With r²SCAN+rVV10, we obtain for Pmc21 ScAlN2(010) [wurtzite (10-10)] on Pna21 MgGeN2(100) a work of separation (WoS) of 3.86 J m⁻², a shortest distance across the interface of 1.92 Å and an interface dipole potential step ΔV of -1.96 eV.
With r²SCAN+rVV10, we obtain for Fm-3m Rh2P(111) on P63/mmc Zr3Al3C5(0001) a work of separation (WoS) of 2.97 J m⁻², a shortest distance across the interface of 2.29 Å and a work function difference (Rh$_{2}$P minus Zr$_{3}$Al$_{3}$C$_{5}$) of 1.88 eV.
Calculations on a film of GaSe(0001) [P$\bar{6}$m2] on ZnSiAs$_{2}$(110) [I$\bar{4}$2d] with r²SCAN+rVV10 yield a work of separation (WoS) of 0.21 J m⁻², a shortest distance across the interface of 3.56 Å and an interface dipole potential step ΔV of -0.05 eV.
Calculations on a film of V$_{3}$Sn(100) [Pm$\bar{3}$n] on Hf(10$\bar{1}$0) [P6$_{3}$/mmc] with r²SCAN+rVV10 yield a work of separation (WoS) of 4.22 J m⁻², a shortest distance across the interface of 2.61 Å and a work function difference (V$_{3}$Sn minus Hf) of -0.291 eV.
Calculations on Au(001)/rhombohedral perovskite-type LaAlO$_{3}$(11$\bar{2}$0) with r²SCAN+rVV10 (remark: this method failed a lab check: a work of adhesion's change between two substrates) yield an interfacial cleavage energy of 0.94 J m⁻², a W$_{ad}$ (capped at 2γ_metal) of 0.94 J m⁻² and a wetting angle θ of 109 °.
With r²SCAN+rVV10, we obtain for Fm-3m Ir2P(111) on Fm-3m Au(111) a work of separation (WoS) of 2.58 J m⁻², a shortest distance across the interface of 2.63 Å and a work function difference (Ir$_{2}$P minus Au) of -0.268 eV.
Calculations on F-43m BeS(110) on P42/mnm TiO2(100) with r²SCAN+rVV10 yield a work of separation (WoS) of 0.32 J m⁻², a shortest distance across the interface of 1.59 Å and an interface dipole potential step ΔV of 0.30 eV.
Calculations on a film of Cu(111) [Fm$\bar{3}$m] on MoS$_{2}$(0001) [P6$_{3}$/mmc] with r²SCAN+rVV10 (remark: this method failed a lab check: work of separation) yield a work of separation (WoS) of 0.849 J m⁻².
Calculations on R-3c Al2O3(01-12) on Immm CsO(011), fit 2 with r²SCAN+rVV10 yield a work of separation (WoS) of 0.255 J m⁻², a shortest distance across the interface of 3.18 Å and an interface dipole potential step ΔV of 0.409 eV.
With r²SCAN+rVV10, we obtain for a film of SiC$_{2}$N$_{4}$(110) [Pn$\bar{3}$m] on Sb$_{2}$S$_{3}$(100) [Pnma] a work of separation (WoS) of 0.35 J m⁻², a shortest distance across the interface of 2.10 Å and an interface dipole potential step ΔV of 0.02 eV.
With r²SCAN+rVV10, we obtain for W(110)/Al-ended 211 MAX-type Ti$_{2}$AlN(0001) an interfacial cleavage energy of 4.84 J m⁻², a W$_{ad}$ (capped at 2γ_metal) of 4.84 J m⁻², a wetting angle θ of 76.3 ° and an interfacial spacing d of 2.17 Å.
Calculations on a film of CuAl$_{2}$(101) [I4/mcm] on ZnS(10$\bar{1}$0) [P6$_{3}$mc] [4H polytype] with r²SCAN+rVV10 (remark: this method failed a lab check: work of separation) yield a work of separation (WoS) of 1.04 J m⁻².
With r²SCAN+rVV10, we obtain for a film of SrHBr(001) [P4/nmm] on NaMgAs(001) [P4/nmm] a work of separation (WoS) of 0.35 J m⁻², a shortest distance across the interface of 2.77 Å and an interface dipole potential step ΔV of 0.81 eV.
Calculations on a film of MoO$_{2}$(100) [P2$_{1}$/c] on Mg$_{2}$Ge(110) [Fm$\bar{3}$m] with r²SCAN+rVV10 (remark: this method failed a lab check: work of separation) yield a work of separation (WoS) of 1.40 J m⁻².
Calculations on a film of HfN(100) [Fm$\bar{3}$m] on YVO$_{4}$(110) [I4$_{1}$/amd] with r²SCAN+rVV10 (remark: this method failed a lab check: work of separation) yield a work of separation (WoS) of 1.68 J m⁻².
With r²SCAN+rVV10, we obtain for a film of HfSi(210) [Pnma] on Sr$_{3}$P$_{2}$O$_{8}$(01$\bar{1}$5) [R$\bar{3}$m] (remark: this method failed a lab check: work of separation) a work of separation (WoS) of 0.94 J m⁻².
Calculations on a film of Nb(110) [Im$\bar{3}$m] on Cu(111) [Fm$\bar{3}$m] with r²SCAN+rVV10 yield a work of separation (WoS) of 3.83 J m⁻², a shortest distance across the interface of 2.54 Å and a work function difference (Nb minus Cu) of -0.240 eV.
Calculations on a film of In(101) [I4/mmm] on Ta$_{2}$AlC(0001) [P6$_{3}$/mmc] with r²SCAN+rVV10 yield a work of separation (WoS) of 3.24 J m⁻², a shortest distance across the interface of 2.93 Å and a work function difference (In minus Ta$_{2}$AlC) of -1.19 eV.
With r²SCAN+rVV10, we obtain for a film of HfS$_{2}$(0001) [P$\bar{3}$m1] on InSe(0001) [P$\bar{6}$m2] a work of separation (WoS) of 0.24 J m⁻², a shortest distance across the interface of 3.52 Å and an interface dipole potential step ΔV of 0.10 eV.
Calculations on a film of RbSmO$_{2}$(0001) [R$\bar{3}$m] on LiAlSi(100) [F$\bar{4}$3m] with r²SCAN+rVV10 yield a work of separation (WoS) of 0.336 J m⁻², a shortest distance across the interface of 3.68 Å and an interface dipole potential step ΔV of -3.19 eV.
Calculations on a film of Ba$_{2}$BiSbO$_{6}$(0001) [R$\bar{3}$] on Sc$_{2}$O$_{2}$S(0001) [P6$_{3}$/mmc] with r²SCAN+rVV10 yield a work of separation (WoS) of 0.62 J m⁻², a shortest distance across the interface of 1.93 Å and an interface dipole potential step ΔV of -1.45 eV.
With r²SCAN+rVV10, we obtain for Pm-3m MgAu(100) on R3m InGaZnO4(11-20) (remark: this method failed a lab check: work of separation) a work of separation (WoS) of 1.89 J m⁻².
With r²SCAN+rVV10, we obtain for a film of NiS(10$\bar{1}$1) [R3m] on BaS$_{3}$(001) [P$\bar{4}$2$_{1}$m] (remark: this method failed a lab check: work of separation) a work of separation (WoS) of 0.69 J m⁻².
With r²SCAN+rVV10, we obtain for a film of BaTe$_{3}$(001) [P$\bar{4}$2$_{1}$m] on CdSnP$_{2}$(100) [I$\bar{4}$2d] a work of separation (WoS) of 0.75 J m⁻², a shortest distance across the interface of 2.50 Å and an interface dipole potential step ΔV of 0.25 eV.